PET-OMAD-S (machine-learned potential) gives Ta4MoC4 [I4/m] a unit cell volume of 210.3 Å³ and a number of atoms in the cell of 18.